| Compound | Space group | Case | Method | Remark | Result |
|---|---|---|---|---|---|
| amorphous Si60La26Al14 oxide | - | - | r2SCAN+rVV10 | a learned potential made the glass | minimum thermal conductivity at 300 K (Cahill-Pohl model) 0.93 W/m-K; high-temperature limit of the Cahill-Pohl minimum thermal conductivity 1.0 W/m-K; speed of sound (longitudinal) 5.07 km s⁻¹; shear sound velocity 2.85 km s⁻¹ |
| NiMn₂Cr | Fm3̄m | +2.4% biaxial strain in the (001) plane | PET-OMat-S (machine-learned potential) | - | cell volume per atom 12.5 Å³ per atom |
| PtCrSnO6 | P42nm | - | DFT-r2SCAN | - | energy above the ground-state hull 46 meV atom⁻¹; cohesive energy Ec 4.79 eV/atom; density 7.88 g/cm³; formation enthalpy with spin-orbit coupling -1.525 eV/atom |
| K2TiOSe2 | C2/m | - | r2SCAN+rVV10 | - | K 3p electron count per atom (filled states) 6.0; barycentre of the filled part of the K 3p band referenced to the valence band edge Ev -12.85 eV; Ti 3d electron count per atom (filled states) 2.4; barycentre of the filled part of the Ti 3d band referenced to the valence band edge Ev -2.63 eV; O 2p electron count per atom (filled states) 4.8; barycentre of the filled part of the O 2p band referenced to the valence band edge Ev -3.87 eV |